DFT results

When SrNb6O16 in Amm2 is calculated with r2SCAN, the theoretical least direct gap slope with log volume is -2.03 eV and the hydrostatic bulk modulus is 179 GPa.
When orthorhombic CaB2Se6 in #64 is calculated with r2SCAN+rVV10, the theoretical least direct gap slope with log volume is 2.16 eV and the hydrostatic bulk modulus is 23.4 GPa.
We ran r2SCAN on monoclinic Ti2VSe4 in #12 and found that its theoretical least direct gap slope with log volume is 1.36 eV, its log moment slope with log volume is 1.01 and its hydrostatic bulk modulus is 67.1 GPa.
When hexagonal LiZnSb in #186 is calculated with r2SCAN, the theoretical least direct gap slope with log volume is -0.61 eV and the hydrostatic bulk modulus is 51.2 GPa.